With r2SCAN, we obtain for orthorhombic CaIrGaSn (Cmc21) (at 2 GPa) a unit-cell edge length a of 4.268 angstrom, a lattice constant b of 10.47 angstrom, a c-axis lattice parameter of 7.204 angstrom, a density ρ of 8.680 g/cm³, a mean nearest-neighbor separation of 2.707 angstrom and a shortest bond length from Ga to its first coordination sphere of 2.600 angstrom.